We ran r²SCAN + SOC on Li₂CaAt₄ (C2/m) and found that its valence-band spin splitting Δ_v is 0.00 meV, its valence-band spin-splitting constant is 0.00 eV Å, its conduction-electron spin splitting is 0.00 meV and its CB spin-splitting coefficient α is 0.00 eV Å.

When Ag₂CdSnBr₆ (R3) is calculated with r²SCAN + SOC, the valence-band spin splitting Δ_v is 11 meV, the valence-band spin-splitting constant is 0.16 eV Å, the conduction-electron spin splitting is 0.00 meV and the CB spin-splitting coefficient α is 0.08 eV Å.

We ran r²SCAN + SOC on CaCdSi₂O₆ (P1̄) and found that its valence-band spin splitting Δ_v is 0.00 meV, its valence-band spin-splitting constant is 0.00 eV Å, its conduction-electron spin splitting is 0.00 meV and its CB spin-splitting coefficient α is 0.00 eV Å.

When BaSn3S6 (P21/m) is calculated with r²SCAN + SOC, the valence-band spin splitting Δ_v is 0.00 meV, the valence-band spin-splitting constant is 0.00 eV Å, the conduction-electron spin splitting is 0.00 meV and the CB spin-splitting coefficient α is 0.00 eV Å.

We ran r²SCAN + SOC on Tl₂CdGeSe₄ (I4̄2m) and found that its valence-band spin splitting Δ_v is 0.00 meV and its conduction-electron spin splitting is 0.00 meV.

When C₁₂H₁₃NO₄ (P1̄) is calculated with r²SCAN + SOC, the valence-band spin splitting Δ_v is 0.00 meV, the valence-band spin-splitting constant is 0.00 eV Å, the conduction-electron spin splitting is 0.00 meV and the CB spin-splitting coefficient α is 0.00 eV Å.

When RbTlWS4 (P21/m) is calculated with r²SCAN + SOC, the valence-band spin splitting Δ_v is 0.00 meV, the valence-band spin-splitting constant is 0.00 eV Å, the conduction-electron spin splitting is 0.00 meV and the CB spin-splitting coefficient α is 0.00 eV Å.

We ran r²SCAN + SOC on Sr7Hf(BO3)6 (R-3) and found that its valence-band spin splitting Δ_v is 0.00 meV, its valence-band spin-splitting constant is 0.00 eV Å, its conduction-electron spin splitting is 0.00 meV and its CB spin-splitting coefficient α is 0.00 eV Å.

When SiH3I (P21/c) is calculated with r²SCAN + SOC, the valence-band spin splitting Δ_v is 0.00 meV, the valence-band spin-splitting constant is 0.00 eV Å, the conduction-electron spin splitting is 0.00 meV and the CB spin-splitting coefficient α is 0.00 eV Å.

When NaV₂AsO₈ (C2/m) is calculated with r²SCAN + SOC, the valence-band spin splitting Δ_v is 0.00 meV, the valence-band spin-splitting constant is 0.00 eV Å, the conduction-electron spin splitting is 0.00 meV and the CB spin-splitting coefficient α is 0.00 eV Å.

We ran r²SCAN + SOC on Cs₃RbNa₂As₂ (P3m1) and found that its valence-band spin splitting Δ_v is 49 meV and its conduction-electron spin splitting is 0.00 meV.

When trirutile-type MgTa₂O₆ is calculated with r²SCAN + SOC, the valence-band spin splitting Δ_v is 0.00 meV, the valence-band spin-splitting constant is 0.00 eV Å, the conduction-electron spin splitting is 0.00 meV and the CB spin-splitting coefficient α is 0.00 eV Å.

When Tl₂InAlF₆ (R3̄) is calculated with r²SCAN + SOC, the valence-band spin splitting Δ_v is 0.00 meV, the valence-band spin-splitting constant is 0.00 eV Å, the conduction-electron spin splitting is 0.00 meV and the CB spin-splitting coefficient α is 0.00 eV Å.

When AgZnPO₄ (P2₁) is calculated with r²SCAN + SOC, the valence-band spin splitting Δ_v is 22 meV and the conduction-electron spin splitting is 0.00 meV.

We ran r²SCAN + SOC on C₁₄H₂₆N₂O₈ (C2) and found that its valence-band spin splitting Δ_v is 1 meV and its conduction-electron spin splitting is 0.00 meV.

When KAgZrTe₃ (P2₁/m) is calculated with r²SCAN + SOC, the valence-band spin splitting Δ_v is 0.00 meV, the valence-band spin-splitting constant is 0.00 eV Å, the conduction-electron spin splitting is 0.00 meV and the CB spin-splitting coefficient α is 0.00 eV Å.

We ran r²SCAN + SOC on Rb₂ZnSi₂O₆ (C222₁) and found that its valence-band spin splitting Δ_v is 0.00 meV and its conduction-electron spin splitting is 0.00 meV.

When (H3O)Cl·5H2O (Pbcm) is calculated with r²SCAN + SOC, the valence-band spin splitting Δ_v is 0.00 meV, the valence-band spin-splitting constant is 0.00 eV Å, the conduction-electron spin splitting is 0.00 meV and the CB spin-splitting coefficient α is 0.00 eV Å.

We ran r²SCAN + SOC on TlNiPaS3 (Cmcm) and found that its valence-band spin splitting Δ_v is 0.00 meV, its valence-band spin-splitting constant is 0.00 eV Å, its conduction-electron spin splitting is 0.00 meV and its CB spin-splitting coefficient α is 0.00 eV Å.

We ran r²SCAN + SOC on δ-ZnAu₂(CN)₄ and found that its valence-band spin splitting Δ_v is 0.00 meV, its valence-band spin-splitting constant is 0.00 eV Å, its conduction-electron spin splitting is 0.00 meV and its CB spin-splitting coefficient α is 0.00 eV Å.

We ran r²SCAN + SOC on Li₃NbO₄ (Pmn2₁) and found that its valence-band spin splitting Δ_v is 23 meV and its conduction-electron spin splitting is 2 meV.

We ran r²SCAN + SOC on C₆H₁₁N₂O₄P (C222₁) and found that its valence-band spin splitting Δ_v is 1 meV and its conduction-electron spin splitting is 0.00 meV.

We ran r²SCAN + SOC on Na₂Li₂ZnTeO₆ (C2) and found that its valence-band spin splitting Δ_v is 0.00 meV and its conduction-electron spin splitting is 0.00 meV.

When Ca2Ti2O5Br2 (I4/mmm) is calculated with r²SCAN + SOC, the valence-band spin splitting Δ_v is 0.00 meV, the valence-band spin-splitting constant is 0.00 eV Å, the conduction-electron spin splitting is 0.00 meV and the CB spin-splitting coefficient α is 0.00 eV Å.